First-principles data

r2SCAN+rVV10 predicts that CsYScI6 (cesium yttrium scandium iodide) (C2) has an abs(m_spin) on Sc (SOC) of 0.53 μ_B.